monoclinic ordered K₀.₂₅Na₀.₇₅MgF₃ (space group No. 6)
functional: DFT-r2SCAN
volume: 11.6 Å³/atom

MgB2C2 (space group Cmce)
functional: DFT-r2SCAN
mean on site force constant (Mg): 123 N/m
mean on site force constant (B): 456 N/m
mean on site force constant (C): 457 N/m

RbNaIn2Si2 (space group P4mm)
functional: DFT-HSE06
density of states within about 0.2 eV of the Fermi level: 0.125 states/eV per atom

orthorhombic Ca₂Cu₃O₅ (space group No. 71)
functional: r²SCAN shifted to the HSE06 gap
refractive index at long wavelengths: 2.44
electronic permittivity: 5.94
refractive index at 589 nm: 2.66
birefringence at long wavelengths: 0.777
birefringence at 589 nm: 1.036
Abbe number: 7.2

ZnMn2SnO6 (space group R3)
functional: r²SCAN+U and HSE06
elastic constant (C15): -5.2 GPa

rhombohedral MgRh₃(SO₄)₆ (space group No. 146)
functional: DFT-r2SCAN
states at the Fermi level per eV per atom of its element (Rh 4d): 1.86
states at the Fermi level per eV per atom of its element (S 3p): 0.008
states at the Fermi level per eV per atom of its element (O 2p): 0.18

hexagonal ScMnP (space group No. 189)
functional: DFT-r2SCAN
Curie temperature: 775 K
mean field temperature: 1150 K
Curie Weiss temperature: 1150 K
magnon bandwidth: 394 meV

BN (space group F-43m)
functional: PBEsol on HSE06 bands+SOC
electron mobility at 300 K (mean over directions): 1260 cm²/(V s)
hole mobility at 300 K (mean over directions): 374.7 cm²/(V s)
lab value: electron mobility = 200 cm²/(V s) (cubic, 300 K), hole mobility = 500 cm²/(V s) (cubic, 300 K, p-type, acceptor concentration 5e18 cm-3)

In3Se4 (space group R-3m)
functional: r²SCAN+rVV10
reflectance (450 nm): 34 %
reflectance (550 nm): 29 %
reflectance (633 nm): 25 %
reflectance (650 nm): 26 %

Nb4InC2Se (space group P-6m2)
functional: DFT-HSE06
density of states within about 0.2 eV of the Fermi level: 0.322 states/eV per atom

tetragonal Fe₂Pt₃Au (space group No. 123)
functional: DFT-r2SCAN
elastic constant (C11): 305 GPa
elastic constant (C12): 129 GPa
elastic constant (C13): 177 GPa
elastic constant (C33): 263 GPa
elastic constant (C44): 59.5 GPa
elastic constant (C66): 37.1 GPa

hexagonal Cs₂MnPo₂S₆ (space group No. 193)
functional: r²SCAN+rVV10
magnetic moment: 0.45 μB/atom

trigonal HfNb₃V₂N₆ (space group No. 156), point defect Zr_Hf, 1 in 4
functional: DFT-HSE06
substitution energy: -0.10 eV

β-trisilicon tetranitride, B_Si–C_Si complex
functional: PBE0
binding energy (positive if they attract) (B_Si(0) + C_Si(+1) → B_Si–C_Si(+1)): 0.70 eV
binding energy (positive if they attract) (B_Si(0) + C_Si(0) → B_Si–C_Si(0)): 0.55 eV
binding energy (positive if they attract) (B_Si(-1) + C_Si(0) → B_Si–C_Si(-1)): -0.06 eV
binding energy (positive if they attract) (B_Si(-1) + C_Si(-1) → B_Si–C_Si(-2)): -0.17 eV
binding energy (positive if they attract) (B_Si(-1) + C_Si(-2) → B_Si–C_Si(-3)): -0.76 eV

cubic CrMnCoSi (space group No. 216)
functional: r²SCAN+SOC
orbital moments (spins along a, Cr): -0.012 μB
orbital moments (spins along a, Mn): 0.016 μB
orbital moments (spins along a, Co): 0.034 μB

MgZnS2 (space group P3m1)
functional: DFT-r2SCAN
electron mass (in the ab plane): 0.21 m_e
electron mass (along c): 0.29 m_e